Ta13W3 (space group Amm2); r2SCAN; bulk resistivity times mean free path along the axis where the product is largest 6.02 ×10⁻¹⁶ Ω m²
C8H8Br2 (space group P21/c); r2SCAN+SOC; SOC-induced valence-band spin splitting 0.00 meV; VB spin-splitting coefficient α 0.00 eV Å; conduction-band spin splitting Δ_c 0.00 meV; spin-splitting coefficient α for conduction electrons 0.00 eV Å
rhombohedral GaAl₂BN₄ (space group No. 160); PET-OMat-S (machine-learned potential); VRH shear modulus G 88.18 GPa; Young's modulus (Voigt–Reuss–Hill average) 231.7 GPa; elastic stiffness c11 300.8 GPa; elastic stiffness c12 196.6 GPa; elastic stiffness c13 91.78 GPa; elastic stiffness c33 513.5 GPa
tetragonal Cu₂TeS (space group No. 115); r2SCAN+rVV10; volumetric mass density 5.85 g/cm³; cohesive energy (E_coh) 3.64 eV per atom; DOS at E_F 0.55 per eV per atom
Ti6PtAs2 (space group P-62m); r2SCAN; 3d orbital population per Ti atom (occupied states) 3.0; mean energy of the filled titanium 3d states measured from the Fermi level -1.61 eV; 5d orbital population per Pt atom (occupied states) 8.7; mean energy of the filled platinum 5d states measured from the Fermi level -4.66 eV; 4s orbital population per As atom (occupied states) 1.6; mean energy of the filled arsenic 4s states measured from the Fermi level -11.94 eV
half-Heusler HfCoBi, temperature: 300 K; r2SCAN; phonon thermal conductivity 21 W m-1 K-1; isotopically pure κ_ph 21 W m-1 K-1; phonon thermal conductivity κ_ph in grains of size 100 nm 13 W m-1 K-1; lattice thermal diffusivity 10 mm²/s; constant-volume volumetric heat capacity ρc_v 2.03 MJ/(m³ K); heat-capacity-weighted anharmonic linewidth (% of frequency) 0.59
KNa7Pb2O7 (space group P21/c); r2SCAN; electron effective mass for density of states calculations 1.2 m₀; 300 K effective density of conduction-band states N_C 3.2e+19 cm⁻³; energy separation between the two lowest conduction bands 0.46 eV; hole effective mass 35 m₀; valence-band density-of-states effective mass 11 m₀; valence band effective density of states N_v at 300 K 8.8e+20 cm⁻³
orthorhombic yttrium scandium gallium nitride Y₂Sc₅GaN₈ (space group No. 21), neutral interstitial nitrogen (Nᵢ), supercell size: 32 atoms; HISS; theoretical E_LUMO − E_HOMO 1.632 eV; net μ_spin per cell 1 μ_B